r²SCAN+rVV10 predicts that SiBi4Se7 (P-3m1) (-3% biaxial strain in the (0001) plane) has a lattice strain perpendicular to the (0001) planes of 2.974 %.

r2SCAN gives Ta3CrAl2C2 (P3m1) (+2% biaxial strain in the (0001) plane) a lattice strain perpendicular to the (0001) planes of -1.574 %.

r2SCAN predicts that ZnHg2Be3S6 (P3m1) (-3.6% biaxial strain in the (0001) plane) has a lattice strain perpendicular to the (0001) planes of 1.763 %.

HSE06 predicts that ZnInAsSe (R3m) (-1% biaxial strain in the (0001) plane) has a lattice strain perpendicular to the (0001) planes of 0.600 %.

HSE06 predicts that GaBP2 (P3m1) (+1.5% biaxial strain in the (0001) plane) has a lattice strain perpendicular to the (0001) planes of -0.388 %.